Formula & Symmetry & Functional & Result \\
\hline
AuAlS$_{2}$ & Pccm & PET-OMat-S+D3(BJ) (machine-learned potential) & volume of the conventional unit cell 172.9 Å³; number of formula units Z 2; volume per atom 21.62 Å³ \\
SrLaCoCuGe$_{2}$N$_{2}$ & Pmm2 & DFT-PBEsol & volume of the conventional unit cell 127.2 Å³; number of atoms in the cell 8 \\
ZrGe$_{2}$Si$_{3}$N$_{8}$ & Pm & DFT-r2SCAN & volume of the conventional unit cell 168.8 Å³; number of formula units Z 1; volume per atom 12.05 Å³ \\
Mn$_{8}$CoNiPt$_{6}$ & P4$_{2}$/mcm & DFT-r2SCAN & volume of the conventional unit cell (Z = 4) 905.6 Å³ \\
Ga7AlP8 & P3m1 & DFT-PBEsol & volume of the conventional unit cell 321.9 Å³; number of formula units Z 1 \\
FrRbTeF6 & P3 & DFT-r2SCAN & volume of the conventional unit cell 172.8 Å³; number of atoms in the cell 9 \\
Al2Ga2As3Sb & Amm2 & OFR2 & volume of the conventional unit cell (16 atoms) 385.3 Å³ \\
Fr$_{2}$NaFeCl$_{6}$ & Fm-3m & DFT-HSE06 & volume of the conventional unit cell 1169 Å³; number of atoms in the cell 40; volume per atom 29.22 Å³ \\
ordered Ga$_{0.25}$Al$_{0.75}$P$_{0.25}$As$_{0.75}$ & Pm & DFT-PBEsol & volume of the conventional unit cell 177.6 Å³; number of atoms in the cell 8 \\
Hf$_{6}$ON$_{2}$ & P-31m & DFT-r2SCAN & volume of the conventional unit cell (9 atoms) 137.1 Å³ \\
TiCu2Al & P4/mmm & DFT (LDA) & volume of the conventional unit cell 52.12 Å³; number of formula units Z 1 \\
hcp Ga & - & r2SCAN-L & volume of the conventional unit cell (2 atoms) 36.51 Å³; volume per atom 18.26 Å³ \\